{"compound": "C6H10N2S2", "space_group": "C2/c, No. 15", "method": "r2SCAN+rVV10", "electrons per atom (filled shells, C 2p)": 2.8, "band centre from the valence band top (filled shells, C 2p) [eV]": -6.11, "electrons per atom (filled shells, H 1s)": 0.7, "band centre from the valence band top (filled shells, H 1s) [eV]": -5.98, "electrons per atom (filled shells, N 2p)": 3.0, "band centre from the valence band top (filled shells, N 2p) [eV]": -5.91}
{"compound": "CsYSn2Cl8", "space_group": "P-1, No. 2", "method": "r2SCAN+rVV10", "electrons per atom (filled shells, Cs 5p)": 6.0, "band centre from the valence band top (filled shells, Cs 5p) [eV]": -6.80, "electrons per atom (filled shells, Y 4d)": 1.6, "electrons per atom (filled shells, Sn 5s)": 1.9, "band centre from the valence band top (filled shells, Sn 5s) [eV]": -4.24, "electrons per atom (filled shells, Sn 5p)": 1.4}
{"compound": "Sr5Ca3Co6Fe2O24", "space_group": "P1, No. 1", "method": "r2SCAN+U", "electrons per atom (filled shells, Co 3d)": 6.8, "band centre from the Fermi level (filled shells, Co 3d) [eV]": -5.01, "electrons per atom (filled shells, Fe 3d)": 5.6, "band centre from the Fermi level (filled shells, Fe 3d) [eV]": -5.87, "electrons per atom (filled shells, O 2p)": 5.1, "band centre from the Fermi level (filled shells, O 2p) [eV]": -2.62}
{"compound": "BaAuIn2Sn", "space_group": "I4mm, No. 107", "method": "r2SCAN meta-GGA", "electrons per atom (filled shells, Ba 5p)": 6.0, "band centre from the Fermi level (filled shells, Ba 5p) [eV]": -14.00, "electrons per atom (filled shells, Au 5d)": 9.6, "band centre from the Fermi level (filled shells, Au 5d) [eV]": -4.88, "electrons per atom (filled shells, In 5s)": 1.3, "band centre from the Fermi level (filled shells, In 5s) [eV]": -5.30}
{"compound": "VMoB2", "space_group": "Pmc21", "method": "r2SCAN meta-GGA", "electrons per atom (filled shells, V 3d)": 3.8, "band centre from the Fermi level (filled shells, V 3d) [eV]": -2.82, "electrons per atom (filled shells, Mo 4d)": 5.2, "band centre from the Fermi level (filled shells, Mo 4d) [eV]": -3.77, "electrons per atom (filled shells, B 2p)": 2.5, "band centre from the Fermi level (filled shells, B 2p) [eV]": -5.11}
{"compound": "perovskite LaInO3", "method": "r2SCAN meta-GGA", "electrons per atom (filled shells, In 5p)": 0.7, "band centre from the valence band top (filled shells, In 5p) [eV]": -2.67, "electrons per atom (filled shells, O 2p)": 4.9, "band centre from the valence band top (filled shells, O 2p) [eV]": -1.52}
{"compound": "Li2BiIO6", "space_group": "R-3, No. 148", "method": "r2SCAN meta-GGA", "electrons per atom (filled shells, Bi 6s)": 1.8, "band centre from the valence band top (filled shells, Bi 6s) [eV]": -7.94, "electrons per atom (filled shells, Bi 6p)": 1.2, "band centre from the valence band top (filled shells, Bi 6p) [eV]": -4.40, "electrons per atom (filled shells, I 5p)": 1.4, "band centre from the valence band top (filled shells, I 5p) [eV]": -6.41}
{"compound": "Ca4PdPt3", "space_group": "P4/mmm, No. 123", "method": "r2SCAN meta-GGA", "electrons per atom (filled shells, Pd 4d)": 9.7, "band centre from the Fermi level (filled shells, Pd 4d) [eV]": -2.44, "electrons per atom (filled shells, Pt 5d)": 9.5, "band centre from the Fermi level (filled shells, Pt 5d) [eV]": -2.50}
{"compound": "K2HgF5", "space_group": "C2/c, No. 15", "method": "r2SCAN meta-GGA", "electrons per atom (filled shells, K 3p)": 6.0, "band centre from the valence band top (filled shells, K 3p) [eV]": -10.73, "electrons per atom (filled shells, Hg 5d)": 9.5, "band centre from the valence band top (filled shells, Hg 5d) [eV]": -5.21, "electrons per atom (filled shells, F 2p)": 5.7, "band centre from the valence band top (filled shells, F 2p) [eV]": -2.44}
{"compound": "BaTiO3", "space_group": "Amm2, No. 38", "method": "r2SCAN meta-GGA", "electrons per atom (filled shells, Ba 5p)": 5.9, "band centre from the valence band top (filled shells, Ba 5p) [eV]": -10.10, "electrons per atom (filled shells, Ti 3d)": 2.0, "band centre from the valence band top (filled shells, Ti 3d) [eV]": -2.88, "electrons per atom (filled shells, O 2p)": 5.1, "band centre from the valence band top (filled shells, O 2p) [eV]": -2.01}
{"compound": "C18H20N2O4S2", "space_group": "P-1, No. 2", "method": "r2SCAN+rVV10", "electrons per atom (filled shells, C 2p)": 2.9, "band centre from the valence band top (filled shells, C 2p) [eV]": -4.54, "electrons per atom (filled shells, H 1s)": 0.7, "band centre from the valence band top (filled shells, H 1s) [eV]": -5.26, "electrons per atom (filled shells, O 2p)": 4.8, "band centre from the valence band top (filled shells, O 2p) [eV]": -2.91}
{"compound": "Sc2Pd3Ga5", "space_group": "Cmc21, No. 36", "method": "r2SCAN meta-GGA", "electrons per atom (filled shells, Sc 3d)": 1.8, "band centre from the Fermi level (filled shells, Sc 3d) [eV]": -1.94, "electrons per atom (filled shells, Pd 4d)": 9.2, "band centre from the Fermi level (filled shells, Pd 4d) [eV]": -3.79, "electrons per atom (filled shells, Ga 4s)": 1.1, "band centre from the Fermi level (filled shells, Ga 4s) [eV]": -6.70}
{"compound": "Rb2CoPdO4", "space_group": "Amm2, No. 38", "method": "r2SCAN+U", "electrons per atom (filled shells, Rb 4p)": 6.0, "band centre from the valence band top (filled shells, Rb 4p) [eV]": -10.12, "electrons per atom (filled shells, Co 3d)": 6.9, "band centre from the valence band top (filled shells, Co 3d) [eV]": -4.56, "electrons per atom (filled shells, Pd 4d)": 8.5, "band centre from the valence band top (filled shells, Pd 4d) [eV]": -1.83}
{"compound": "VW4Al", "space_group": "C2/m", "method": "r2SCAN meta-GGA", "electrons per atom (filled shells, V 3d)": 3.9, "band centre from the Fermi level (filled shells, V 3d) [eV]": -1.82, "electrons per atom (filled shells, W 5d)": 5.0, "band centre from the Fermi level (filled shells, W 5d) [eV]": -2.73, "electrons per atom (filled shells, Al 3p)": 2.5, "band centre from the Fermi level (filled shells, Al 3p) [eV]": -3.53}
{"compound": "HfSi2O6", "space_group": "C2/c, No. 15", "method": "r2SCAN meta-GGA", "electrons per atom (filled shells, Hf 5d)": 1.7, "band centre from the valence band top (filled shells, Hf 5d) [eV]": -3.24, "electrons per atom (filled shells, Si 3p)": 0.9, "band centre from the valence band top (filled shells, Si 3p) [eV]": -4.23, "electrons per atom (filled shells, O 2p)": 5.1, "band centre from the valence band top (filled shells, O 2p) [eV]": -2.43}
{"compound": "Sr2PtAuIn4", "space_group": "Amm2", "method": "r2SCAN meta-GGA", "electrons per atom (filled shells, In 5p)": 2.4, "band centre from the Fermi level (filled shells, In 5p) [eV]": -2.68}
{"compound": "RbPrNb2O7", "space_group": "Imma", "method": "r2SCAN meta-GGA", "electrons per atom (filled shells, O 2p)": 4.9, "band centre from the valence band top (filled shells, O 2p) [eV]": -2.10}
{"compound": "YCuZn", "space_group": "P-62m, No. 189", "method": "r2SCAN meta-GGA", "electrons per atom (filled shells, Y 4d)": 2.4, "band centre from the Fermi level (filled shells, Y 4d) [eV]": -2.02, "electrons per atom (filled shells, Cu 3d)": 9.7, "band centre from the Fermi level (filled shells, Cu 3d) [eV]": -3.34, "electrons per atom (filled shells, Zn 3d)": 10, "band centre from the Fermi level (filled shells, Zn 3d) [eV]": -7.18}
{"compound": "Sc3Pt4In", "space_group": "Pmma, No. 51", "method": "r2SCAN meta-GGA", "electrons per atom (filled shells, In 5p)": 2.4, "band centre from the Fermi level (filled shells, In 5p) [eV]": -3.89}
{"compound": "Au5Sb4", "space_group": "I4/m, No. 87", "method": "r2SCAN+rVV10", "electrons per atom (filled shells, Au 5d)": 9.7, "band centre from the Fermi level (filled shells, Au 5d) [eV]": -4.54, "electrons per atom (filled shells, Sb 5s)": 1.8, "band centre from the Fermi level (filled shells, Sb 5s) [eV]": -9.47, "electrons per atom (filled shells, Sb 5p)": 3.4, "band centre from the Fermi level (filled shells, Sb 5p) [eV]": -3.58}
{"compound": "Sr2LaCu2GaO7", "space_group": "Ima2", "method": "r2SCAN meta-GGA", "electrons per atom (filled shells, La 5d)": 1.2, "band centre from the valence band top (filled shells, La 5d) [eV]": -3.46, "electrons per atom (filled shells, La 4f)": 0.3, "band centre from the valence band top (filled shells, La 4f) [eV]": -2.22, "electrons per atom (filled shells, Cu 3d)": 9.2, "band centre from the valence band top (filled shells, Cu 3d) [eV]": -2.57}
{"compound": "Ba2Au2HgH6", "space_group": "C2/m, No. 12", "method": "r2SCAN meta-GGA", "electrons per atom (filled shells, H 1s)": 1.4, "band centre from the valence band top (filled shells, H 1s) [eV]": -3.47}
{"compound": "TiVW", "space_group": "P4/nmm, No. 129", "method": "r2SCAN meta-GGA", "electrons per atom (filled shells, Ti 3d)": 2.9, "band centre from the Fermi level (filled shells, Ti 3d) [eV]": -1.42, "electrons per atom (filled shells, V 3d)": 3.9, "band centre from the Fermi level (filled shells, V 3d) [eV]": -1.45, "electrons per atom (filled shells, W 5d)": 5.1, "band centre from the Fermi level (filled shells, W 5d) [eV]": -2.04}
{"compound": "Ba8AuSn2", "space_group": "C2/m", "method": "r2SCAN meta-GGA", "electrons per atom (filled shells, Sn 5p)": 4.4, "band centre from the Fermi level (filled shells, Sn 5p) [eV]": -1.41}
{"compound": "C8H12O8Si", "space_group": "P-421c, No. 114", "method": "r2SCAN+rVV10", "electrons per atom (filled shells, H 1s)": 0.6, "band centre from the valence band top (filled shells, H 1s) [eV]": -3.92, "electrons per atom (filled shells, Si 3p)": 0.9, "band centre from the valence band top (filled shells, Si 3p) [eV]": -6.16, "electrons per atom (filled shells, C 2p)": 2.5, "band centre from the valence band top (filled shells, C 2p) [eV]": -4.23}
{"compound": "Ag4(SO4)Te", "space_group": "P213, No. 198", "method": "r2SCAN meta-GGA", "electrons per atom (filled shells, Ag 4d)": 9.9, "band centre from the valence band top (filled shells, Ag 4d) [eV]": -2.85, "electrons per atom (filled shells, Te 5s)": 1.8, "band centre from the valence band top (filled shells, Te 5s) [eV]": -10.87, "electrons per atom (filled shells, Te 5p)": 4.6, "band centre from the valence band top (filled shells, Te 5p) [eV]": -2.16}
{"compound": "NbBr2Cl2", "space_group": "Immm, No. 71", "method": "r2SCAN+rVV10", "electrons per atom (filled shells, Nb 4d)": 3.7, "electrons per atom (filled shells, Br 4p)": 5.2, "band centre from the valence band top (filled shells, Br 4p) [eV]": -2.80, "electrons per atom (filled shells, Cl 3p)": 5.3, "band centre from the valence band top (filled shells, Cl 3p) [eV]": -2.77}
{"compound": "K3NpF6", "space_group": "P21/c, No. 14", "method": "r2SCAN+U", "electrons per atom (filled shells, F 2p)": 5.6, "band centre from the valence band top (filled shells, F 2p) [eV]": -5.65}
{"compound": "Sr3TbRhO6", "space_group": "R-3c, No. 167", "method": "r2SCAN meta-GGA", "electrons per atom (filled shells, Tb 5d)": 1.4, "band centre from the valence band top (filled shells, Tb 5d) [eV]": -3.42, "electrons per atom (filled shells, Rh 4d)": 7.3, "band centre from the valence band top (filled shells, Rh 4d) [eV]": -2.40, "electrons per atom (filled shells, O 2p)": 5.1, "band centre from the valence band top (filled shells, O 2p) [eV]": -2.93}
{"compound": "LuZrGe4", "space_group": "Amm2, No. 38", "method": "r2SCAN meta-GGA", "electrons per atom (filled shells, Lu 5d)": 2.4, "band centre from the Fermi level (filled shells, Lu 5d) [eV]": -2.98, "electrons per atom (filled shells, Lu 4f)": 14, "band centre from the Fermi level (filled shells, Lu 4f) [eV]": -4.74, "electrons per atom (filled shells, Zr 4d)": 3.2, "band centre from the Fermi level (filled shells, Zr 4d) [eV]": -2.44}
{"compound": "RbAgZrTe3", "space_group": "P21/m, No. 11", "method": "r2SCAN+rVV10", "electrons per atom (filled shells, Rb 4p)": 6.0, "band centre from the valence band top (filled shells, Rb 4p) [eV]": -11.69, "electrons per atom (filled shells, Ag 4d)": 9.9, "band centre from the valence band top (filled shells, Ag 4d) [eV]": -4.64, "electrons per atom (filled shells, Zr 4d)": 2.8, "band centre from the valence band top (filled shells, Zr 4d) [eV]": -2.82}
{"compound": "SrNiCuSi", "space_group": "P-3m1, No. 164", "method": "r2SCAN meta-GGA", "electrons per atom (filled shells, Ni 3d)": 9.0, "band centre from the Fermi level (filled shells, Ni 3d) [eV]": -1.89, "electrons per atom (filled shells, Cu 3d)": 9.8, "band centre from the Fermi level (filled shells, Cu 3d) [eV]": -3.71, "electrons per atom (filled shells, Si 3p)": 3.7, "band centre from the Fermi level (filled shells, Si 3p) [eV]": -3.29}